First-principles data

Crystal & Symmetry & System & Theory & Remark & Result \\
\hline
BaLa4Cu5O12 & P4/m, #83 & - & r2SCAN+U & - & magnitude of the La quadrupole coupling constant 71.3 MHz; highest nuclear quadrupole resonance frequency of lanthanum 14.5 MHz \\
NiCr3S6 & R-3 & - & DFT (r2SCAN) & - & average volume of nickel atoms by Bader partitioning 10.1 Å3; average volume of chromium atoms by Bader partitioning 9.3 Å3; average volume of sulfur atoms by Bader partitioning 21.7 Å3 \\
Cd3SSe2 & Cmc21 & - & hybrid DFT (HSE06) & - & calculated band-gap energy 1.9 eV \\
NaBC & P63/mmc, #194 & (0001) surface & DFT (r2SCAN) & - & work function 3.0 eV \\
ordered Hf0.75Ti0.25O2 & I-42m, #121 & (112) surface, terminated by 2 O, with O beneath and, on the other side, O-terminated, with O and 2 O beneath & DFT (r2SCAN) & - & γ_avg 1.43 J/m²; E − E_VBM of occupied surface states 0.52 eV; lowest empty surface level below the bottom of the conduction band 0.20 eV; average isotropic surface stress (positive = tensile) 4.3 N/m \\
Ca3LaP2N & Immm & - & DFT (r2SCAN) & - & B0 66 GPa \\
NaC2N3 & P21/c, #14 & - & DFT (r2SCAN) & - & formation energy -0.2 eV per atom \\
CuInSiSe4 & I-4, #82 & - & r2SCAN+rVV10 and r2SCAN & - & maximum longitudinal piezoelectric stress coefficient 0.22 C m⁻²; effective d33 along the optimum direction 4.4 pC/N; max. piezo charge constant d (shear mode) 14.5 pC/N; magnitude of the hydrostatic piezoelectric coefficient dh 0.0 pC/N; max. longitudinal piezo voltage constant g 48.2 mV m/N; highest thickness coupling coefficient k_t² 0.6 % \\
La2Mg4RhAg & Amm2 & - & DFT (r2SCAN) & - & electrical resistivity along the a axis at 300 K 54 uOhm cm; b-axis resistivity at 300 K 30 uOhm cm; resistivity parallel to c at 300 K 95 uOhm cm \\
TlNp2Br6 & C2/m, #12 & - & r2SCAN+rVV10 & - & E_hull 175 meV per atom; cohesive energy of the solid 3.90 eV per atom; density ρ 5.71 g/cm^3 \\
Ca3La2Si4 & P21/c, #14 & (100) surface, Si-terminated, with La beneath & DFT (r2SCAN) & - & displacement of surface silicon atoms away from the middle of the slab -0.26 Å \\
CuAgS3 & C2, #5 & - & DFT (r2SCAN) & - & mean density of states in a window of roughly ±0.2 eV centred on EF 0.637 states/eV per atom \\
orthorhombic Dy2TiO5 & - & - & DFT (r2SCAN) & 4f levels left out & E_hull 0.0 meV per atom; density ρ 7.04 g/cm^3 \\
Ba2AuBi5 & I4mm & - & r2SCAN+rVV10 & - & barium 5p occupation number per atom 6.0; mean energy of the filled barium 5p states measured from the Fermi level -13.81 eV; gold 5d occupation number per atom 9.7; mean energy of the filled gold 5d states measured from the Fermi level -4.57 eV; bismuth 6s occupation number per atom 1.9; mean energy of the filled bismuth 6s states measured from the Fermi level -10.79 eV \\
BaCa2F & Fd-3m, #227 & - & r2SCAN+rVV10 & - & E_hull 80 meV per atom; cohesive energy of the solid 3.41 eV per atom; density ρ 2.57 g/cm^3 \\
Si-III & - & mobile electrons & HSE06 with spin–orbit coupling & - & Seebeck coefficient at 300 K and a carrier concentration of 1e+18 cm⁻³ -12 uV/K; Seebeck coefficient at 300 K and a carrier concentration of 1e+19 cm⁻³ -53 uV/K; Seebeck coefficient at 300 K and a carrier concentration of 1e+20 cm⁻³ -40 uV/K; Seebeck coefficient at 300 K and a carrier concentration of 1e+21 cm⁻³ -77 uV/K \\